CrFeRu₂ (space group P4/mmm, #123) was studied in r2SCAN, where its mean net atomic charge of Cr from Bader analysis equals 0.80 e, its mean net atomic charge of Fe from Bader analysis equals 0.27 e and its mean net atomic charge of Ru from Bader analysis equals -0.54 e.